Computed values

Within r2SCAN+U, NiTeO4 (P2/c) is found to have a magnetic moment of 0.00 μB/formula unit.

BiIn2O2F5 (Cmc21) was studied in r2SCAN+rVV10, where its magnetic moment equals 0.00 μB/formula unit.

Within r2SCAN, the vanadium boride V3B7 (C2/m) is found to have a magnetic moment of 0.00 μB/formula unit.

RbLi2BO3 (R32) was studied in r2SCAN, where its magnetic moment equals 0.00 μB/formula unit.

the Rh-Pd-Au-In compound Rh2Pd2AuIn6 (P4/mmm) was studied in PBE, where its magnetic moment equals 0.00 μB/formula unit.

Within r2SCAN, the Y-Co-Pd compound Y3CoPd (C2/m) is found to have a magnetic moment of 0.00 μB/formula unit.

Within r2SCAN+rVV10, w-BN (P63mc) is found to have a magnetic moment of 0.00 μB/formula unit.

TaSe2Cl2 (P-1) was studied in r2SCAN+rVV10, where its magnetic moment equals 0.00 μB/formula unit.

FeF3 (P6322) was studied in r2SCAN+U, where its magnetic moment equals 0.00 μB/formula unit.

Ce2GeBr2 (P-3m1) was studied in HSE12 (remark: another spin order may be lower), where its magnetic moment equals 2.0 μB/formula unit.

FeZnMn4O8 (F-43m) was studied in PBE+U (remark: another spin order may be lower), where its magnetic moment equals 12.00 μB/formula unit.

the Zr-Ta-Fe compound ZrTa2Fe3 (P4/mmm) was studied in r2SCAN, where its magnetic moment equals 2.27 μB/formula unit.

Ta2VSe2S4 (C2/m) was studied in r2SCAN+rVV10, where its magnetic moment equals 0.00 μB/formula unit.

Within r2SCAN, the actinium titanium oxide Ac2TiO5 (Pnma) is found to have a magnetic moment of 0.00 μB/formula unit.

ZnGaAlSiAs4 (P-421m) was studied in HSE06, where its magnetic moment equals 0.00 μB/formula unit.

silver ditungstate (P-1) was studied in r2SCAN, where its magnetic moment equals 0.00 μB/formula unit.

Within r2SCAN+U, the lead zinc molybdenum oxide Pb2ZnMoO6 (Imm2) is found to have a magnetic moment of 0.00 μB/formula unit.

Within r2SCAN, the manganese niobium oxide Mn3Nb8O16 (Pmna) is found to have a magnetic moment of 0.00 μB/formula unit.

Within HSE06, LiSbSeS (Cc) is found to have a magnetic moment of 0.00 μB/formula unit.

the barium magnesium antimonide BaMgSb (P4/nmm) was studied in r2SCAN, where its magnetic moment equals 0.92 μB/formula unit.

Mn2OF3 (Cmcm) was studied in r2SCAN+U, where its magnetic moment equals 9.0 μB/formula unit.

Within r2SCAN+rVV10, NaMg2AlS4 (Pmn21) is found to have a magnetic moment of 0.00 μB/formula unit.

Within r2SCAN+U, the thallium copper palladium fluoride Tl3Cu2PdF9 (C2) is found to have a magnetic moment of 0.00 μB/formula unit.

the cobalt platinum oxide CoPt3O6 (Cmmm) was studied in r2SCAN+U, where its magnetic moment equals 0.00 μB/formula unit.

Within r2SCAN, LaTiTaO6 (P312) is found to have a magnetic moment of 0.00 μB/formula unit.

Within r2SCAN, the radium holmium oxide Ra3Ho4O9 (R32) (remark: 4f moments left out) is found to have a magnetic moment of 0.00 μB/formula unit.

GaSiS (R-3m) was studied in r2SCAN+rVV10, where its magnetic moment equals 0.00 μB/formula unit.

the sodium gallium hydride NaGaH3 (P21/c) was studied in r2SCAN, where its magnetic moment equals 0.00 μB/formula unit.

Within LDA, the potassium manganese hydride K2MnH6 (Fm-3m) (remark: other calculations of this phase find no net moment) is found to have a magnetic moment of 3.00 μB/formula unit.

Within r2SCAN+rVV10, the cesium zinc scandium sulfide CsZnScS3 (Cmcm) is found to have a magnetic moment of 0.00 μB/formula unit.

Within r2SCAN, BaMg3Cu (Pm-3m) is found to have a magnetic moment of 0.89 μB/formula unit.

the Fe-Ni compound Fe7Ni3 (C2/m) was studied in HISS, where its magnetic moment equals 22.53 μB/formula unit.